Simulation summary

## ErBi2O4I in P4/mmm, for T = 600 K
DFT (r2SCAN) results
frequency below which heat is carried in 100 nm grains (50%): 72 cm-1
frequency below which heat is carried in 100 nm grains (90%): 322 cm-1

## CuMg2AlSe4 in I-42m, for T = 600 K
DFT (r2SCAN) results
frequency below which heat is carried in 100 nm grains (50%): 43 cm-1
frequency below which heat is carried in 100 nm grains (90%): 114 cm-1

## BaGeTeO6 in P312, for T = 600 K
DFT (r2SCAN) results
frequency below which heat is carried in 100 nm grains (50%): 85 cm-1
frequency below which heat is carried in 100 nm grains (90%): 307 cm-1

## MgCN2 in I-42d, at 300 K
DFT (r2SCAN) results
frequency below which heat is carried in 100 nm grains (50%): 89 cm-1

## Cs4Mg3H10 in Cmce, at 300 K
DFT (r2SCAN) results
frequency below which heat is carried in 100 nm grains (50%): 37 cm-1
frequency below which heat is carried in 100 nm grains (90%): 74 cm-1

## Sr6MnN5 in P6_3/mcm, for T = 600 K
DFT (r2SCAN) results
frequency below which heat is carried in 100 nm grains (50%): 56 cm-1
frequency below which heat is carried in 100 nm grains (90%): 171 cm-1

## Li2CaSiO4 in I-42m, for T = 600 K
DFT (r2SCAN) results
frequency below which heat is carried in 100 nm grains (50%): 133 cm-1
frequency below which heat is carried in 100 nm grains (90%): 426 cm-1

## Ba2RuO2Se2 in C2/m, for T = 600 K
DFT (r2SCAN) results
frequency below which heat is carried in 100 nm grains (50%): 59 cm-1
frequency below which heat is carried in 100 nm grains (90%): 332 cm-1

## elpasolite Cs2NaScF6, for T = 300 K
DFT (r2SCAN) results
frequency below which heat is carried in 100 nm grains (50%): 44 cm-1
frequency below which heat is carried in 100 nm grains (90%): 241 cm-1

## delafossite AgRhO2 in R-3m, at 300 K
DFT (r2SCAN) results
frequency below which heat is carried in 100 nm grains (50%): 154 cm-1
frequency below which heat is carried in 100 nm grains (90%): 269 cm-1

## triclinic CoV2O6, for T = 300 K
r2SCAN+U results
frequency below which heat is carried in 100 nm grains (50%): 81 cm-1
frequency below which heat is carried in 100 nm grains (90%): 255 cm-1

## AlCrRhO6 in P4_2nm, for T = 600 K
DFT (r2SCAN) results
frequency below which heat is carried in 100 nm grains (50%): 123 cm-1
frequency below which heat is carried in 100 nm grains (90%): 293 cm-1